First-principles data

Within r²SCAN, a self-trapped hole (STH) in ZnMg2S3 (Cc, #9) is found to have an EST of 0.01 eV, a trap level above the valence band edge of 1.16 eV and a distortion energy E_dist of 1.15 eV.
Within r²SCAN, a self-trapped hole (STH) in ReNa3Rb2O6 (C2/m, #12) is found to have an EST of 1.04 eV, a trap level above the valence band edge of 2.50 eV, a distortion energy E_dist of 1.46 eV and a migration barrier of 0.43 eV.
Electron self-trapping in ordered MgTe0.75S0.25 (Pmn21, #31) was studied in r2SCAN+rVV10 (remark: no self-trapped carrier was found), where its EST equals 0.00 eV.
A self-trapped hole (STH) in WSc6O12 (R-3, #148) was studied in r²SCAN, where its EST equals 0.60 eV, its trap level above the valence band edge equals 1.90 eV, its distortion energy E_dist equals 1.30 eV and its migration barrier equals 0.18 eV.
A self-trapped hole (STH) in ordered In0.75Ga0.25N (Cm, #8) was studied in r²SCAN (remark: no self-trapped carrier was found), where its EST equals 0.00 eV.
A self-trapped electron in half-Heusler YPdBi (F-43m) was studied in r²SCAN (remark: no self-trapped carrier was found), where its EST equals 0.00 eV.
A self-trapped hole in zinc-blende ZnS (F-43m) was studied in r²SCAN (remark: no self-trapped carrier was found), where its EST equals 0.00 eV.
Within r²SCAN, a self-trapped hole in Ca2SnO4 (Imma) is found to have an EST of 0.35 eV, a trap level above the valence band edge of 1.31 eV, a distortion energy E_dist of 0.96 eV and a migration barrier of 0.13 eV.
Within r2SCAN+rVV10, electron self-trapping in LaSrAsSe (R3m, #160) (remark: no self-trapped carrier was found) is found to have an EST of 0.00 eV.
Within r2SCAN+rVV10, a self-trapped hole (STH) in 1T-SnSe2 (P-3m1, #164) (remark: no self-trapped carrier was found) is found to have an EST of 0.00 eV.
Within r²SCAN, electron self-trapping in orthorhombic TaBiO4 is found to have an EST of 0.37 eV, a trap level below the conduction band edge of 1.53 eV, a distortion energy E_dist of 1.16 eV and a migration barrier of 0.07 eV.
Within r2SCAN+rVV10, a self-trapped hole (STH) in ordered Hg0.25Cd0.75Se (Pmn21, #31) (remark: no self-trapped carrier was found) is found to have an EST of 0.00 eV.